DFT results

With PBE0, we obtain for a Mg_Zr-H_i pair in m-zirconia an E_b for (Mg_Zr–H_i)^- from Mg_Zr^2- + H_i^+ (isolated defects minus complex) of 0.95 eV and an E_b for (Mg_Zr–H_i)^3- from Mg_Zr^2- + H_i^- (isolated defects minus complex) of -0.18 eV.
With HSE06, we obtain for a Ca_Ga-Zn_Ga pair in wurtzite gallium nitride (P6_3mc, #186) an E_b for Fermi level in the middle of the gap (isolated defects minus complex) of -0.48 eV, an E_b for Fermi level at the conduction band minimum (isolated defects minus complex) of -0.48 eV and an E_b for neutral defects (isolated defects minus complex) of 0.47 eV.
Calculations on Mg on Ti's site next to Mg on Ti's site in anatase TiO2 (I41/amd) with r²SCAN (remark: the host may rearrange around Mg_Ti–Mg_Ti(0)) yield an E_b for (Mg_Ti–Mg_Ti)^0 from Mg_Ti^0 + Mg_Ti^0 (isolated defects minus complex) of 1.15 eV.
With HSE06, we obtain for In on Ga's site next to O on As's site in zinc-blende GaAs (F-43m) an E_b for (In_Ga–O_As)^+ from In_Ga^0 + O_As^+ (isolated defects minus complex) of 0.30 eV.
With PBE0, we obtain for W on Hf's site next to interstitial H in HfZrO4 (Pc) (an ordered alloy) an E_b for (W_Hf–H_i)^3+ from W_Hf^2+ + H_i^+ (isolated defects minus complex) of -0.23 eV, an E_b for (W_Hf–H_i)^2+ from W_Hf^+ + H_i^+ (isolated defects minus complex) of -0.08 eV, an E_b for (W_Hf–H_i)^+ from W_Hf^0 + H_i^+ (isolated defects minus complex) of 0.15 eV, an E_b for (W_Hf–H_i)^0 from W_Hf^+ + H_i^- (isolated defects minus complex) of 0.93 eV, an E_b for (W_Hf–H_i)^- from W_Hf^0 + H_i^- (isolated defects minus complex) of 0.23 eV and an E_b for (W_Hf–H_i)^2- from W_Hf^- + H_i^- (isolated defects minus complex) of 0.35 eV.